Z-phase CrNbN
functional: DFT-PBE
formation energy from the elements: -0.76 eV/atom

Zn2GeSe4 [I-4]
functional: r2SCAN+rVV10
formation energy from the elements: -0.60 eV/atom